DFT results

r2SCAN+U shifted to the HSE06 gap gives monoclinic Fe4B6O12S (space group Cm, #8) a threshold energy for direct absorption of 10 per micrometer of 5.03 eV, a 589 nm absorption coefficient due to k-conserving transitions of 0.00 per μm and a maximum theoretical PV efficiency for a 0.5-micrometer-thick absorber (direct absorption only) of 0.8 %.
r2SCAN shifted to the HSE06 gap gives cubic Li6GeBr8 (space group Fm-3m, #225) a threshold energy for direct absorption of 10 per micrometer of 4.29 eV, a 589 nm absorption coefficient due to k-conserving transitions of 0.00 per μm and a maximum theoretical PV efficiency for a 0.5-micrometer-thick absorber (direct absorption only) of 0.0 %.